r2SCAN+rVV10 shifted to the HSE06 gap run on K₂NaGaP₂ in Ibam, no. 72 finished: calculated onset above band gap = 0.13 eV, onset of direct absorption at 10 per μm = 2.65 eV, direct absorption at 589 nm = 0.00 per μm, efficiency of an ideal solar cell 0.5 μm thick by direct absorption = 14.5 %
r2SCAN shifted to the HSE06 gap run on ordered Cd₀.₅Zn₀.₅O in P2₁, no. 4 finished: calculated onset above band gap = 0.10 eV, onset of direct absorption at 10 per μm = 2.56 eV, direct absorption at 589 nm = 7.6 per μm, efficiency of an ideal solar cell 0.5 μm thick by direct absorption = 29.4 %